* In3SeF7 (P3m1): r2SCAN+rVV10 shifted to the HSE06 gap energy at which direct absorption first reaches 1 per micrometre 3.97 eV, computed excess of the optical onset over the energy gap 0.09 eV, energy at which direct absorption first reaches 10 per micrometre 4.66 eV, direct optical absorption coefficient α at λ = 589 nm 0.00 per μm, theoretical maximum power conversion efficiency of a 0.5 μm thick solar cell from direct absorption 0.0 %
* KPdSb2 (R3m): r2SCAN+DMFT at 600 K with a fixed double counting proportion of states on the magnetic ions at the poorer edge of the DMFT band gap, defined as 0 if the gap is absent or set by a broad band 0.00 %
* KBa2CeF8 (I-4m2): r2SCAN+U average volume per atom 18.3 Å³/atom
* La3NiCu3 (Imm2): r²SCAN ε″ (interband, 3 eV) 9.9, ε″ (interband, 5 eV) 5.2
* Ta3TeI4Br3 (P3m1): r2SCAN+rVV10 5p-projected electron count per I site in the occupied bands 5.2, normalized first moment of the occupied I 5p projected density of states about the VBM -2.91 eV, 4p-projected electron count per Br site in the occupied bands 5.2, normalized first moment of the occupied Br 4p projected density of states about the VBM -4.47 eV
* Heusler Au2ZrIn (Fm-3m): r²SCAN ε″ (interband, 3 eV) 12, ε″ (interband, 5 eV) 9.6
* LiAlAs2O7 (C2): r²SCAN As–O nearest-neighbor distance 1.65 angstrom, Al–O nearest-neighbor distance 1.85 angstrom, Li–O nearest-neighbor distance 2.01 angstrom
* HfTiMoAu (P4mm): r²SCAN Hf 5d projected DOS at the Fermi level (states/eV per Hf atom) 0.64, Ti 3d projected DOS at the Fermi level (states/eV per Ti atom) 0.92, Mo 4d projected DOS at the Fermi level (states/eV per Mo atom) 0.66, Au 5d projected DOS at the Fermi level (states/eV per Au atom) 0.13